Simulation summary

| Compound | Symmetry | Method | Calculated band gap with spin-orbit coupling [eV] |
|---|---|---|---|
| Bi2SbSe3 | P-3m1, no. 164 | HSE06 | 0.00 |
| MgPd2Pt | Fm-3m | r²SCAN | 0.00 |
| Ni7As2Te | I4/mmm, no. 139 | r²SCAN | 0.00 |
| Ta4Pd3Se12 | C2/m, no. 12 | r²SCAN+rVV10 | 0.00 |
| Ba3In2Sn3 | Cmcm | HSE06 | 0.00 |
| HfTiRu2H6 | Amm2, no. 38 | r²SCAN | 0.00 |
| ZrIr | Pnma | r²SCAN | 0.00 |
| HfPt9Zn2 | P4/mmm, no. 123 | r²SCAN | 0.00 |
| Ta2VPtN | P4/mmm, no. 123 | r²SCAN | 0.00 |
| BaZrPd2Sb2 | P-3m1 | HSE06 | 0.00 |
| EuNiIO6 | P312, no. 149 | r²SCAN | 0.00 |
| Li6Sb2S7 | C2/m, no. 12 | HSE06 | 0.00 |